Computed values

compound, space group, method, unit-cell volume (24 atoms) [Å³]
GaNaCl3Br, #8, DFT (PBEsol), 710.9